Calculated properties

IrSb (F-43m, #216) was studied in r2SCAN meta-GGA, where its unit cell volume equals 202.4 Å³, its number of atoms in the cell equals 8 and its volume per atom equals 25.30 Å³.

Cs4Zn2SnSi (Amm2) was studied in MS-B86bl, where its unit cell volume equals 699.1 Å³ and its number of formula units Z equals 2.

SnGeO4 (Cmmm, #65) was studied in r²SCAN+rVV10, where its unit cell volume equals 127.2 Å³ and its number of formula units Z equals 2.

Within r²SCAN+rVV10, SnGe2Sb (P63/mmc) is found to have a unit cell volume (Z = 2) of 189.0 Å³.

Sc5Pd6Cu (Immm, #71) was studied in r2SCAN meta-GGA, where its unit cell volume equals 409.0 Å³, its number of formula units Z equals 2 and its volume per atom equals 17.04 Å³.

Ag2SnCdCl6 (R3, #146) was studied in r2SCAN meta-GGA, where its unit cell volume (hexagonal axes, 30 atoms) equals 769.4 Å³.

NbZn (P21/m, #11) was studied in r2SCAN meta-GGA, where its unit cell volume (4 atoms) equals 63.85 Å³ and its volume per atom equals 15.96 Å³.

Within r2SCAN meta-GGA, ScTiO (P4/nmm, #129) is found to have a unit cell volume of 80.04 Å³ and a number of atoms in the cell of 6.

NiAs-type SnCu was studied in HSE03, where its unit cell volume (4 atoms) equals 75.96 Å³.

Within DFT (PBEsol), SmAg2In (I4/mmm, #139) is found to have a unit cell volume of 172.7 Å³ and a number of formula units Z of 2.

VNbO4 (Cmmm) was studied in DFT (PBEsol), where its unit cell volume (Z = 2) equals 129.2 Å³.

Within r²SCAN+rVV10, ScIrSb (F-43m) is found to have a unit cell volume (12 atoms) of 248.8 Å³ and a volume per atom of 20.73 Å³.

NiPt2 (Immm, #71) was studied in r2SCAN meta-GGA, where its unit cell volume (Z = 2) equals 83.82 Å³.

NaBP2O7 (Aem2, #39) was studied in r²SCAN+rVV10, where its unit cell volume (44 atoms) equals 630.5 Å³ and its volume per atom equals 14.33 Å³.

WMo3Te8 (Pmm2, #25) was studied in rev-vdW-DF2, where its unit cell volume equals 304.5 Å³, its number of formula units Z equals 1 and its volume per atom equals 25.37 Å³.

L21 ScCu2In was studied in DFT (PBE), where its unit cell volume (16 atoms) equals 265.3 Å³ and its volume per atom equals 16.58 Å³.

Within DFT (PBE), HfZr2CN2 (P-3m1, #164) is found to have a unit cell volume (6 atoms) of 74.37 Å³.

Nb2Ti2C3N (I4/mmm) was studied in r2SCAN meta-GGA, where its unit cell volume (Z = 2) equals 170.1 Å³.

Within rVV10, Zn4Te3Se (R-3m, #166) is found to have a unit cell volume (hexagonal axes) of 1331 Å³ and a number of atoms in the cell of 48.

Within DFT (PBEsol), Nb6AgHg3 (Amm2) is found to have a unit cell volume (Z = 2) of 365.0 Å³.

Dy3Ni4Si4 (Immm, #71) was studied in r2SCAN meta-GGA, where its unit cell volume (22 atoms) equals 346.9 Å³.

Within DFT-LDA, YTlSnI6 (P312, #149) is found to have a unit cell volume (9 atoms) of 367.2 Å³ and a volume per atom of 40.80 Å³.

Within DFT (PBEsol), In3Ga2P2As3 (R3m) is found to have a unit cell volume (hexagonal axes) of 745.8 Å³ and a number of formula units Z of 3.

Within MACE-MPA-0 (machine-learned potential), CaSrZrSnO6 (P4/mmm) is found to have a unit cell volume of 283.1 Å³, a number of atoms in the cell of 20 and a volume per atom of 14.16 Å³.

PbTi2SnO6 (P4/mmm, #123) was studied in DFT (PBE), where its unit cell volume (Z = 1) equals 124.0 Å³.

RuGe2 (I4/mcm, #140) was studied in HSE06 hybrid DFT, where its unit cell volume (12 atoms) equals 183.3 Å³ and its volume per atom equals 15.27 Å³.

TaNbO5 (P21/m, #11) was studied in PET-OMat-S (machine-learned potential), where its unit cell volume equals 201.6 Å³, its number of formula units Z equals 2 and its volume per atom equals 14.40 Å³.

AuCuSb (F-43m, #216) was studied in optB88-vdW, where its unit cell volume equals 260.4 Å³ and its number of formula units Z equals 4.

Within PW91, alpha-alane (AlH3) is found to have a unit cell volume (hexagonal axes, Z = 6) of 204.2 Å³ and a volume per atom of 8.506 Å³.

Cd2Zn3S4Te (R3m, #160) was studied in PET-OMat-S (machine-learned potential), where its unit cell volume (hexagonal axes, 30 atoms) equals 724.6 Å³ and its volume per atom equals 24.15 Å³.

Within r²SCANh, C15 ZrCr2 is found to have a unit cell volume (Z = 8) of 426.0 Å³.

Within DFT (PBEsol), AgLaTiO4 (P4/nmm, #129) is found to have a unit cell volume (Z = 2) of 191.5 Å³.